Calculated properties

compound, symmetry, theory, result
GdB4, P4/mbm, r²SCAN, total spin moment 0.00 μB/formula unit
WBeB, "P-6m2, No. 187", r²SCAN, net magnetic moment 0.00 μB/formula unit
CoPt5Zn4, P4/mmm, PBEsol, net moment per formula unit 2.41 μB
ZrCu4Ag, "F-43m, No. 216", r²SCAN, total spin moment 0.00 μB per formula unit